DFT (r2SCAN) gives K2SnF6 (potassium hexafluorostannate) in #136 a number of 3p electrons per potassium atom in filled states of 6.0, a potassium 3p band centre (filled states only, valence band top at zero) of -8.88 eV, a number of 5s electrons per tin atom in filled states of 0.5, a tin 5s band centre (filled states only, valence band top at zero) of -4.74 eV, a number of 5p electrons per tin atom in filled states of 0.7 and a tin 5p band centre (filled states only, valence band top at zero) of -2.48 eV. r2SCAN+rVV10 predicts that C12H10Br2HgN2 in #2 has a number of 2p electrons per nitrogen atom in filled states of 3.6, a nitrogen 2p band centre (filled states only, valence band top at zero) of -4.51 eV, a number of 1s electrons per hydrogen atom in filled states of 0.7, a hydrogen 1s band centre (filled states only, valence band top at zero) of -5.73 eV, a number of 5d electrons per mercury atom in filled states of 10 and a mercury 5d band centre (filled states only, valence band top at zero) of -5.27 eV. DFT (r2SCAN) predicts that LiTiF5 in #15 has a number of 3d electrons per titanium atom in filled states of 1.7, a titanium 3d band centre (filled states only, valence band top at zero) of -2.82 eV, a number of 2p electrons per fluorine atom in filled states of 5.6 and a fluorine 2p band centre (filled states only, valence band top at zero) of -1.63 eV. DFT (r2SCAN) gives ZrPd6Zn in P4/mmm a number of 4d electrons per zirconium atom in filled states of 2.8, a normalized first moment of the occupied Zr 4d projected density of states about E_F of -2.91 eV, a number of 4d electrons per palladium atom in filled states of 9.3, a normalized first moment of the occupied Pd 4d projected density of states about E_F of -2.71 eV, a number of 3d electrons per zinc atom in filled states of 10 and a normalized first moment of the occupied Zn 3d projected density of states about E_F of -6.81 eV. DFT (r2SCAN) gives Ti6Fe7Al16 in Fm-3m a number of 3d electrons per titanium atom in filled states of 2.9, a normalized first moment of the occupied Ti 3d projected density of states about E_F of -1.40 eV, a number of 3d electrons per iron atom in filled states of 7.0, a normalized first moment of the occupied Fe 3d projected density of states about E_F of -2.06 eV, a number of 3p electrons per aluminum atom in filled states of 2.4 and a normalized first moment of the occupied Al 3p projected density of states about E_F of -3.58 eV. DFT (r2SCAN) predicts that CuFeCr4Se8 in F-43m has a number of 3d electrons per copper atom in filled states of 9.7, a copper 3d band centre (filled states only, valence band top at zero) of -2.07 eV, a number of 3d electrons per iron atom in filled states of 6.2, an iron 3d band centre (filled states only, valence band top at zero) of -4.35 eV, a number of 3d electrons per chromium atom in filled states of 4.7 and a chromium 3d band centre (filled states only, valence band top at zero) of -2.43 eV. DFT (r2SCAN) predicts that Ta3P6TeO24 in #146 has a number of 5p electrons per tellurium atom in filled states of 1.3, a tellurium 5p band centre (filled states only, valence band top at zero) of -9.61 eV, a number of 2p electrons per oxygen atom in filled states of 4.7 and an oxygen 2p band centre (filled states only, valence band top at zero) of -6.86 eV. DFT (r2SCAN) gives PtAg2Au9 in #123 a number of 5d electrons per platinum atom in filled states of 9.3, a normalized first moment of the occupied Pt 5d projected density of states about E_F of -2.36 eV, a number of 4d electrons per silver atom in filled states of 9.9, a normalized first moment of the occupied Ag 4d projected density of states about E_F of -4.55 eV, a number of 5d electrons per gold atom in filled states of 9.8 and a normalized first moment of the occupied Au 5d projected density of states about E_F of -4.22 eV.